Computed values

| Formula | Space group | Case | Functional | Remark | Result |
|---|---|---|---|---|---|
| Bi3B7O12 | P-1 | - | r2SCAN meta-GGA | - | ΔE$_{hull}$ 89 meV/atom; cohesive energy of the solid 5.95 eV per atom; density ρ 5.22 g/cm^3; ΔH$_{f}$ (incl. SOC) -2.107 eV per atom |
| La$_{3}$Mg | I4/mmm | - | r2SCAN meta-GGA | - | spectral reflectance R(λ) at 450 nm 66 %; spectral reflectance R(λ) at 550 nm 73 %; spectral reflectance R(λ) at 633 nm 72 %; spectral reflectance R(λ) at 650 nm 72 % |
| antimony-phosphorus-tellurium glass (34 at.% Sb, 14 at.% P and 52 at.% Te) | - | - | r²SCAN+rVV10 | a learned potential made the glass | density ρ 5.56 g/cm^3 |
| Na$_{2}$Ba$_{2}$UO$_{2}$S$_{4}$ | P-1 | substitutional nitrogen on the oxygen site (N$_{\mathrm{O}}$), at the defect's most favorable μ limit | r²SCAN with HSE06 band edges | further charges may be stable | defect formation energy with E$_{F}$ halfway between the VBM and CBM 2.15 eV |
| AgP3O9 | C2221 | - | r2SCAN meta-GGA | - | bulk/shear modulus ratio 1.98; v$_{l}$ 5.27 km/s; transverse sound velocity 2.89 km/s; average acoustic velocity 3.22 km/s; Debye temperature θ$_{D}$ 416 K; theoretical minimum κ$_{L}$ 1.2 W/(m K) |
| Ca2SeF2 | I4/mmm | - | r2SCAN meta-GGA | - | d$_{NN}$(Ca–F) 2.31 Å; d$_{NN}$(Ca–Se) 3.18 Å |
| Fe2TeSe3 | Pm | - | r2SCAN meta-GGA | - | d$_{NN}$(Fe–Se) 2.50 Å; NN Se–Se separation 2.53 Å; d$_{NN}$(Te–Se) 2.60 Å |
| TiNb$_{3}$V$_{8}$ | P3m1 | - | r2SCAN meta-GGA | - | (ρλ)_max (worst transport axis) 18.5 ×10⁻¹⁶ Ω m² |
| Ti3Mo2C2N3 | R3m | - | DFT (PBEsol) | - | cell volume per atom 9.7 Å³/atom |
| Y6NiI10 | P-1 | - | r²SCAN+rVV10 | - | elastic constant C$_{11}$ 47.7 GPa; elastic constant C$_{12}$ 9.9 GPa; elastic constant C$_{13}$ 10.0 GPa; elastic constant C$_{22}$ 50.2 GPa; elastic constant C$_{23}$ 10.7 GPa; elastic constant C$_{33}$ 44.4 GPa |
| Nd2TiO5 | Pnma | at 300 K | r2SCAN meta-GGA | - | 100 × F$_{cubic}$/F$_{harmonic}$ at classical thermal displacements 14; percentage of the inverse lifetime of heat-carrying phonons due to four-phonon collisions 4; percentage contribution of tunneling to thermal conductivity 9 |
| Zr2Fe15Al2 | R-3m | - | r2SCAN meta-GGA | - | J$_{s}$ 1.62 T; Fermi-level spin polarization -38 % |
| ZrRuSi | P-62m | (10-11) face | r2SCAN meta-GGA | - | work function 3.60 eV |
| Ra$_{5}$Nb$_{4}$O$_{15}$ | P-3m1 | - | Boltzmann equation in r²SCAN | - | relative coherence contribution to the lattice thermal conductivity at room temperature (BTE, r2SCAN) 37.55 %; ratio of κ$_{L}$ in the most conductive direction to that in the least conductive at room temperature (Boltzmann transport, r²SCAN) 1.39; lowest directional κ$_{L}$ at room temperature (r2SCAN) 1.17 W/(m K); r2SCAN BTE mode-averaged phonon linewidth normalized by frequency at room temperature 5.88 %; isotropic average of the lattice thermal conductivity tensor at room temperature (Boltzmann transport, r2SCAN meta-GGA) 1.48 W/(m K) |
| NbV$_{2}$Sn | Ama2 | - | r²SCAN with spin–orbit coupling | - | spin magnetization μ₀M 0.18 T |
| C2/c Cu6Sn5(001) on Fd-3m Ca2Ta2O7(110) | - | - | r²SCAN+rVV10 | - | shortest nearest-neighbor distance across the interface 2.00 Å |